Compound & Space group & Theory & Result \\
\hline
Li2(UO2)3(P2O7)2 & P-1 & r2SCAN & cell volume 412.7 Å³; number of atoms in the cell 29 \\
Pt2GeSi & Pmc21 & PET-OMat-S (machine-learned potential) & cell volume 128.7 Å³; number of atoms in the cell 8 \\
Nb2Sn2O7 & C2/m, no. 12 & r2SCAN & cell volume 314.3 Å³; number of atoms in the cell 22 \\
VAg2LiS4 & I-4, no. 82 & r2SCAN & cell volume 343.4 Å³; number of formula units Z 2 \\